ordered Mg0.5Zn1.5MnSSe2 [Cm] by GGA-PBEsol -> volume 22.5 Å³/atom
ScNiBi2 [P4/nmm], at 0.5 GPa by mBEEF -> density of states within about 0.2 eV of the Fermi level 0.572 states/eV per atom
Zr2RuB6 [Pbam] by r²SCAN -> volume 9.7 Å³/atom
V2FeCoIr2Al2 [P-4m2] by r²SCAN -> mean Bader charge (V) 1.19 e, mean Bader charge (Fe) -0.31 e, mean Bader charge (Co) -0.50 e, mean Bader charge (Ir) -2.82 e, mean Bader charge (Al) 2.04 e